formula & symmetry & functional & remark & result \\
\hline
InAlGa2P2Sb2 & P1 & PET-OMAD-S (machine-learned potential) & - & unit cell volume 202.0 Å³; number of atoms in the cell 8 \\
ordered AlAs$_{0.5}$Sb$_{0.5}$ & P$\bar{4}$m2, #115 & PBEsol+SOC & - & unit cell volume 104.0 Å³; number of atoms in the cell 4; volume per atom 26.01 Å³ \\
SrAuAs & P$\bar{6}$m2, #187 & MS2 & - & unit cell volume (Z = 1) 74.52 Å³ \\
Zr$_3$As & I$\bar{4}$, #82 & GGA-PBEsol & - & unit cell volume 646.0 Å³; number of atoms in the cell 32 \\
P$_2$TeSe$_8$ & C2/m, #12 & HSE06+D3 & - & unit cell volume 689.4 Å³; number of atoms in the cell 22 \\
Rb$_4$KH$_5$ & R$\bar{3}$m, #166 & r2SCAN+SOC & - & unit cell volume (hexagonal axes) 784.1 Å³; number of formula units Z 3 \\
RbZnScTe$_3$ & Cmcm, #63 & r2SCAN+rVV10 & - & unit cell volume 765.1 Å³; number of atoms in the cell 24 \\
NbSe & P$\bar{6}$m2, #187 & GGA-PBEsol & - & unit cell volume 34.64 Å³; number of formula units Z 1 \\
Rb2Al2O(OH)6 & Aea2 & r2SCAN meta-GGA & - & unit cell volume (68 atoms) 808.5 Å³; volume per atom 11.89 Å³ \\
CuSF & C2/m, #12 & HSE06+D3(BJ) & doubtful: it relaxed to a cell whose proportions differ from the given one's by over 8% & unit cell volume 159.1 Å³; number of atoms in the cell 12; volume per atom 13.26 Å³ \\
Mo2WAl & Imm2 & GGA-PBE & - & unit cell volume 125.1 Å³; number of atoms in the cell 8 \\
Cs2NaPd3IrTe6 & R-3m & r2SCAN+rVV10 & - & unit cell volume (hexagonal axes) 1179 Å³; number of formula units Z 3 \\